Computed values

Within DFT (r2SCAN), tetragonal Yb2Pd5Pt in I4/mmm is found to have a unit cell volume of 270.8 Å³ and a number of formula units Z of 2.

cubic indium(II) telluride (InTe) in Fm-3m was studied in hybrid DFT (HSE06), where its unit-cell volume (Z = 4) equals 240.9 Å³ and its volume per atom equals 30.12 Å³.

triclinic Co2NiRu5Ge2Si6 in P1 was studied in DFT (r2SCAN), where its volume of the conventional unit cell (Z = 1) equals 201.1 Å³.

Within optPBE-vdW, rhombohedral Sc2In2S in R-3m is found to have a unit-cell volume (hexagonal axes, Z = 3) of 346.6 Å³.

Within PET-OMat-S (machine-learned potential), tetragonal Sn5S4Se in I4/mmm is found to have a volume of the unit cell (20 atoms) of 511.2 Å³.

Within DFT (r2SCAN), triclinic Cd8S2Te5Se in P1 is found to have a unit cell volume (16 atoms) of 507.4 Å³.

monoclinic NbWVC3 in Cm was studied in PET-OMAD-S (machine-learned potential), where its volume of the unit cell (Z = 2) equals 122.7 Å³.

rhombohedral TiNi3 in R-3m was studied in DFT (PBEsol), where its unit cell volume (hexagonal axes, 36 atoms) equals 404.8 Å³.

Within r2SCAN+rVV10, cubic Pr4InTe3 in Pm-3m is found to have a cell volume V (8 atoms) of 262.2 Å³.

tetragonal NaLaS4 in I422 was studied in DFT (r2SCAN), where its unit-cell volume equals 265.0 Å³ and its number of atoms in the cell equals 12.

B20 NiSi in P213 was studied in hybrid DFT (HSE06), where its cell volume V equals 88.92 Å³ and its number of atoms in the cell equals 8.

SiO2 in P213 was studied in rigid-ion Morse (force field), where its cell volume equals 339.9 Å³ and its number of formula units Z equals 8.